First-principles data

V5WRu4 (space group P4/mmm)
functional: DFT-PBEsol
conventional cell volume (10 atoms): 133.3 Å³
volume per atom: 13.33 Å³

K2SnAs2 (space group Ibam)
functional: DFT (r2SCAN)
volume of the conventional unit cell: 678.6 Å³
number of formula units Z: 4

La (space group Im-3m)
functional: DFT-PBEsol
cell volume (2 atoms): 69.31 Å³

TaAgPtNi (space group I-4m2)
functional: PET-OMat-S (machine-learned potential)
unit cell volume (Z = 2): 121.3 Å³
volume per atom: 15.16 Å³

TiSnS4 (space group P-3m1)
functional: MACE-MPA-0+D3(BJ) (machine-learned potential)
unit cell volume (Z = 1): 121.9 Å³
volume per atom: 20.32 Å³

Mg3AgSb3 (space group P3m1)
functional: r²SCAN+rVV10
unit cell volume: 1929 Å³
number of formula units Z: 11
volume per atom: 25.05 Å³

TiPd5 (space group Cmmm)
functional: DFT (r2SCAN)
cell volume: 178.1 Å³
number of formula units Z: 2

PbZn2CdSe2Te2 (space group Cm)
functional: PET-OMat-S (machine-learned potential)
remark: doubtful: this method may have relaxed the cell to another structure than the given one
conventional cell volume: 488.8 Å³
number of atoms in the cell: 16

Hf2TiZrO8 (space group P-42m)
functional: DFT-PBEsol
volume of the unit cell: 127.1 Å³
number of atoms in the cell: 12

BiIn3Te6 (space group P3m1)
functional: r²SCAN+rVV10
unit cell volume: 688.8 Å³
number of atoms in the cell: 20

BaAg2As2 (space group I4/mmm)
functional: DFT (r2SCAN)
conventional cell volume (Z = 2): 235.5 Å³
volume per atom: 23.55 Å³

Lu3In3Te2Se4 (space group P1)
functional: hybrid DFT (HSE06)
unit-cell volume (12 atoms): 368.0 Å³

Ba2SrRuS6 (space group I4/m)
functional: PET-OMat-S (machine-learned potential)
volume of the conventional unit cell (20 atoms): 507.0 Å³

AuInFe4Se8 (space group F-43m)
functional: MACE-MPA-0 (machine-learned potential)
volume of the unit cell: 1160 Å³
number of formula units Z: 4

orthorhombic LuFeO3 (space group Pnma)
functional: rev-vdW-DF2
volume of the conventional unit cell (20 atoms): 218.2 Å³
volume per atom: 10.91 Å³

CoPtPdNi (space group Pmmm)
functional: PET-OMat-S (machine-learned potential)
unit cell volume: 53.20 Å³
number of atoms in the cell: 4
volume per atom: 13.30 Å³

Nb3CN2 (space group Immm)
functional: DFT-PBEsol
volume of the unit cell (Z = 2): 128.3 Å³
volume per atom: 10.69 Å³

HfPt2O6 (space group P-31m)
functional: DFT (r2SCAN)
unit-cell volume: 102.2 Å³
number of formula units Z: 1
volume per atom: 11.36 Å³

AgBi2O2I3 (space group I4/mmm)
functional: r²SCAN+rVV10
conventional cell volume: 409.3 Å³
number of formula units Z: 2

CdIn3GeN5 (space group P21)
functional: DFT (r2SCAN)
unit cell volume (Z = 4): 583.2 Å³

ScPdSi (space group P63/mmc)
functional: N12
volume of the conventional unit cell: 94.62 Å³
number of atoms in the cell: 6

PaFeCoH6 (space group P-6m2)
functional: DFT (r2SCAN)
volume of the unit cell (Z = 1): 67.23 Å³
volume per atom: 7.470 Å³

ZrNb3Si2Ge2 (space group Pmm2)
functional: DFT-PBEsol
unit cell volume (8 atoms): 132.0 Å³

Rb3LuP2S8 (space group P2_1)
functional: r²SCAN+rVV10
cell volume (28 atoms): 723.8 Å³
volume per atom: 25.85 Å³